DFT results

Crystal & Method & Result \\
\hline
HfO₂(111) [Fm3̄m] with a Cu₂GeTe₃(101) [Imm2] overlayer & r2SCAN+rVV10 & shortest distance across 2.06 Å; interface dipole 0.161 eV \\
SrZn₂P₂(0001) [P3̄m1] with a V(111) [Im3̄m] overlayer & r2SCAN+rVV10 & shortest distance across 2.50 Å; interface dipole -0.21 eV \\
P63/mcm Ti5Si3(10-10) on C2/m As2Te3(001) & r2SCAN+rVV10 & shortest distance across 2.35 Å; interface dipole -0.43 eV \\
BN(0001) [P6₃/mmc] with a Nb₃B₂(100) [P4/mbm] overlayer & r2SCAN+rVV10 & shortest distance across 2.42 Å; interface dipole 1.09 eV \\
Si₃N₄(101̄0) [P6₃/m] with a Sc₅Si₃(101̄0) [P6₃/mcm] overlayer & r2SCAN+rVV10 & shortest distance across 2.22 Å; interface dipole -1.71 eV \\
KZnF₃(110) [Pm3̄m] with a LiPb(011̄2) [R3̄m] overlayer & r2SCAN+rVV10 & shortest distance across 1.74 Å; interface dipole 0.222 eV \\
Fm-3m Rh(110) on F-43m SiC(110) & r2SCAN+rVV10 & shortest distance across 2.06 Å; interface dipole -0.86 eV \\
Ba₃V₂O₈(011̄2) [R3̄m] with a LaZn(100) [Pm3̄m] overlayer & r2SCAN+rVV10 & shortest distance across 2.29 Å; interface dipole 0.93 eV \\
Pm-3m YPd3(100) on I-43m Ca4Al6O13(100) & r2SCAN+rVV10 & shortest distance across 2.17 Å; interface dipole 2.25 eV \\
ZnTiO₃(0001) [R3̄] with a MoSi₂(110) [I4/mmm] overlayer & r2SCAN+rVV10 & shortest distance across 2.52 Å; interface dipole -0.537 eV \\
P-6m2 WC(10-10) on P-6m2 TaN(10-10) & r2SCAN+rVV10 & shortest distance across 2.23 Å; contact potential -0.0443 eV \\
Fd-3m LiZn(110) on Ia-3 Lu2O3(110) & r2SCAN+rVV10 & shortest distance across 1.78 Å; interface dipole 1.69 eV \\
AlGaAs₂(100) [P4̄m2] [zincblende (110)] with a Ru(0001) [P6₃/mmc] overlayer & r2SCAN+rVV10 & shortest distance across 2.39 Å; interface dipole 0.96 eV \\
Pmmn Ag3Sn(001) on Pna21 ZnCl2(110) & r2SCAN+rVV10 & shortest distance across 2.60 Å; interface dipole -1.44 eV \\
B₆As(101̄1) [R3̄m] with a TiAlN₂(001) [P4/mmm] [rock salt (100)] overlayer & r2SCAN+rVV10 & shortest distance across 2.15 Å; interface dipole -2.67 eV \\
B₄C(010) [Cm] with a SrSe(100) [Fm3̄m] overlayer & r2SCAN+rVV10 & shortest distance across 2.12 Å \\